MnO₉V₃ (space group C2/c, monoclinic) by r2SCAN+U shifted to the HSE06 gap → calculated blueshift of the absorption onset from the bandgap 0.03 eV, direct absorption onset at α = 10 μm⁻¹ 3.66 eV, absorption coefficient at 589 nm from direct transitions 0.00 per μm, ideal PCE at 0.5 μm absorber thickness (direct transitions only) 8.1 %
Cl₂H₅N (space group Imm2, orthorhombic) by rev-vdW-DF2 → cell volume per atom 13.7 Å³ per atom